Simulation summary

Zr15N16 [P-1], interstitial Zn by r2SCAN meta-GGA -> voltage for inserting one zinc atom -0.32 V, ΔV on adding one Zn atom 1.4 Å³, difference in total cell magnetic moment (with minus without one interstitial Zn atom) 0.00 μ_B